First-principles data

When KBi(SO4)Cl2 in P212121 is calculated with HSE, the optical permittivity ε<sub>opt</sub> is 2.91, the refractive index is 1.71, the double refraction is 0.044, the below-bandgap Fresnel reflectance is 0.068 and the electronic polarisability is 16.7 Å³ per formula unit.

We ran HSE on BeCd<sub>3</sub>Te<sub>4</sub> in I-42m and found that its optical permittivity ε<sub>opt</sub> is 7.09, its refractive index is 2.66, its double refraction is 0.025, its below-bandgap Fresnel reflectance is 0.206 and its electronic polarisability is 39.7 Å³ per formula unit.

We ran HSE on borcarite (Ca<sub>4</sub>Mg[B<sub>4</sub>O<sub>6</sub>(OH)<sub>6</sub>](CO<sub>3</sub>)<sub>2</sub>) and found that its optical permittivity ε<sub>opt</sub> is 2.66, its refractive index is 1.63, its double refraction is 0.065, its below-bandgap Fresnel reflectance is 0.057 and its electronic polarisability is 27.3 Å³ per formula unit.

We ran HSE on Li<sub>4</sub>NCl in R-3m and found that its optical permittivity ε<sub>opt</sub> is 3.56, its refractive index is 1.89, its double refraction is 0.011, its below-bandgap Fresnel reflectance is 0.094 and its electronic polarisability is 8.22 Å³ per formula unit.

We ran HSE on BaAl4O7 in Pnma and found that its optical permittivity ε<sub>opt</sub> is 2.71, its refractive index is 1.65, its double refraction is 0.004, its below-bandgap Fresnel reflectance is 0.059 and its electronic polarisability is 14.0 Å³ per formula unit.

When TaLiF<sub>6</sub> in R-3 is calculated with HSE, the optical permittivity ε<sub>opt</sub> is 2.07, the refractive index is 1.44, the double refraction is 0.001, the below-bandgap Fresnel reflectance is 0.032 and the electronic polarisability is 6.66 Å³ per formula unit.

We ran r²SCAN+U and HSE06 on W<sub>2</sub>AlMnO<sub>8</sub> in Pc and found that its optical permittivity ε<sub>opt</sub> is 5.21, its lattice contribution to the static dielectric constant is 13.3, its refractive index is 2.28, its double refraction is 0.168, its below-bandgap Fresnel reflectance is 0.153 and its electronic polarisability is 17.9 Å³ per formula unit.

When CoAs<sub>4</sub>F<sub>18</sub> in P2<sub>1</sub>/c is calculated with HSE, the optical permittivity ε<sub>opt</sub> is 2.13, the refractive index is 1.46, the double refraction is 0.006, the below-bandgap Fresnel reflectance is 0.035 and the electronic polarisability is 20.1 Å³ per formula unit.